* TaV2C2 (space group R-3m), dilute W solute: r2SCAN heat of solution of W 0.53 eV, heat of solution of W at saturation 0.55 eV, change of volume by one atom of W 1.8 Å³